Computed values

Ta3Nb3Pt2 (Pmm2)
functional: MACE-MPA-0 (machine-learned potential)
bulk modulus: 230 GPa